crystal & symmetry & system & theory & remark & result \\
\hline
Mn$_3$V$_2$Nb & #123 & - & r²SCAN & - & quadrupole coupling size (V) 1.24 MHz; highest NQR line (V) 0.265 MHz \\
Zr6PdIn & I4/mmm & - & r²SCAN & - & quadrupole coupling size (In) 196 MHz; highest NQR line (In) 32.7 MHz \\
IrNiCu2 & C2/m & - & HSE & - & theoretical band gap 0.00 eV \\
MoTaSi & #189 & - & LDA (VWN) & - & density of states within about 0.2 eV of the Fermi level 0.364 states/eV per atom \\
CuRhLa$_2$As$_2$O$_2$ & #115 & - & r²SCAN & - & field gradient Vzz (La) 7.79 ×10²¹ V/m²; field gradient's asymmetry (La) 0.08; quadrupole coupling size (La) 38.8 MHz; highest NQR line (La) 8.31 MHz; field gradient Vzz (Rh) 4.64 ×10²¹ V/m²; field gradient's asymmetry (Rh) 0.00 \\
RhAg$_6$Br$_{12}$ & #148 & - & r2SCAN+rVV10 & - & states at the Fermi level 0.44 per eV per atom \\
Cu$_2$Ni(01$\bar{1}$2) & #164 & - & r²SCAN & - & surface energy 1.98 J/m2 \\
Ba2PdAu3Ga4 & P-4m2 & - & GGA-PBEsol & - & density of states within about 0.2 eV of the Fermi level 0.508 states/eV per atom \\
Ga$_3$YN$_4$ & #121 & fixed InGa$_3$N$_4$ cell & HSE12 & - & theoretical smallest direct gap 3.909 eV \\
B-Ta$_2$O$_5$ & - & Ru$_\text{i}$ defect & r2SCAN with HSE06 band edges & further charges may be stable & unpaired electrons (charge +4) 2; unpaired electrons (charge +3) 1; unpaired electrons (charge +2) 0.00; unpaired electrons (charge +1) 1; unpaired electrons (charge 0) 0.00 \\
LaI$_3$ & #63 & - & r2SCAN+rVV10 & - & rms displacement at 298 K (La, a) 0.097 Å; rms displacement at 298 K (La, b) 0.140 Å; rms displacement at 298 K (La, c) 0.116 Å; rms displacement at 298 K (I, a) 0.125 Å; rms displacement at 298 K (I, b) 0.134 Å; rms displacement at 298 K (I, c) 0.126 Å \\
BiSnIn$_2$Au & #156 & (0001)-plane biaxial strain: -1.5% & SCAN+rVV10 & - & density of states within about 0.2 eV of the Fermi level 0.478 states/eV per atom; energy relative to the unstrained cell 2.720 meV/atom; mean in-plane stress, positive in tension -0.806 GPa \\
La4O4S3 & Amm2 & - & r²SCAN & - & mean Bader charge (La) 2.07 e; mean Bader charge (O) -1.35 e; mean Bader charge (S) -0.95 e \\
Sn$_2$PdY$_2$ & #12 & - & r²SCAN & - & mean Bader charge (Y) 1.61 e; mean Bader charge (Pd) -1.23 e; mean Bader charge (Sn) -1.00 e \\
HfCs$_2$Cl$_8$ & #12 & - & r2SCAN+rVV10 & - & energy above hull 52 meV/atom; cohesive energy 3.66 eV/atom; density 3.37 g/cm³; formation energy with spin-orbit coupling -1.960 eV/atom \\
GaInMo$_2$O$_8$ & #44 & under 2.5 GPa & GGA-PBEsol & - & density of states within about 0.4 eV of the Fermi level 0.386 states/eV per atom; spin polarisation near the Fermi level 36.28 %; largest spin moment on one atom 0.938 μB \\
C14H15BrN2O & P21 & - & r2SCAN+rVV10 & - & nearest neighbours (H–O) 1.00 Å; nearest neighbours (C–H) 1.08 Å; nearest neighbours (C–N) 1.15 Å; nearest neighbours (C–C) 1.33 Å; nearest neighbours (C–Br) 1.90 Å \\
NiFe$_4$(121) & #87 & - & r²SCAN & - & surface energy 2.40 J/m2 \\
ScO$_2$ & #12 & Cl$_\text{O}$ defect, Wyckoff position 4i (0.4, 0, 0.55), chemical potentials set by the decomposition products & r2SCAN with HSE06 band edges & - & formation energy with Fermi level in mid gap 4.88 eV \\
Nb$_3$MoP$_6$O$_{24}$ & #146 & - & r2SCAN+U & - & distance to the next valence band of its spin 0.00 eV; distance to the valence top of the other spin 1.83 eV \\
Al$_2$InN$_3$ & #156 & (10$\bar{1}$0)-plane biaxial strain: +0.75% & r²SCAN & - & lowest optical phonon at the zone centre (negative if imaginary) 62.60 cm⁻¹; mean electronic relative permittivity 5.177; long-wavelength refractive index (mean over directions) 2.275 \\
AlBiBa$_2$S$_5$ & #62 & - & r2SCAN+rVV10 & - & elastic constant (C11) 74.7 GPa; elastic constant (C12) 20.4 GPa; elastic constant (C13) 14.6 GPa; elastic constant (C22) 76.4 GPa; elastic constant (C23) 34.2 GPa; elastic constant (C33) 45.0 GPa \\
C4H7BrINS2 & Cc & at 12 GPa & PET-OMAD-S+D3(BJ) (machine-learned potential) & without LO-TO splitting & highest zone-center phonon 3133 cm-1 \\
GaPOS$_3$ & #1 & - & r²SCAN & - & shear modulus 20.1 GPa; Young's modulus 48.7 GPa; Poisson ratio 0.21; density 2.79 g/cm³; hydrostatic bulk modulus 26.1 GPa; universal anisotropy index 2.1 \\
Ag$_2$LaBa & #123 & - & r²SCAN & - & unscreened plasma energy of free electrons 4.08 eV; least unscreened plasma energy over polarisations 3.70 eV; lowest plasmon 9.53 eV; plasmonic quality −ε1/ε2 at 633 nm 0.01; sunlight absorbed by an opaque piece 45 %; daylight through a 10 nm film 41 % \\
AlCrF$_6$ & #123 & P4/mmm chemical order, 67% hetero-pairs & HSE & - & largest spin moment on one atom 2.538 μB; energy relative to the Fm-3m order 9.651 meV/atom \\
Al$_2$ZnAuCa & #44 & - & r²SCAN & - & unscreened plasma energy of free electrons 6.32 eV; least unscreened plasma energy over polarisations 5.87 eV; lowest plasmon 11.71 eV; plasmonic quality −ε1/ε2 at 633 nm 0.48; sunlight absorbed by an opaque piece 33 %; daylight through a 10 nm film 29 % \\
Al$_2$Fe$_2$Y & #139 & - & GGA-PBEsol & - & magnetic moment 0.25 μB/atom \\
ZrBr2 & P-1 & - & r2SCAN+rVV10 and HSE06 & - & strongest infrared line 167 cm-1; strongest infrared line's intensity 39.0 km/mol; total infrared intensity 261 km/mol; highest polar longitudinal frequency 248 cm-1 \\
Cr2PdTe6 & P-31m & - & GGA-PBEsol & - & magnetic moment 0.56 μB/atom \\
Sn$_2$PtMg$_2$ & #2 & - & r²SCAN & - & reflectance (450 nm) 54 %; reflectance (550 nm) 52 %; reflectance (633 nm) 53 %; reflectance (650 nm) 53 % \\
La4PNTe2 & P2/m & - & r2SCAN+rVV10 & - & bulk modulus 75 GPa \\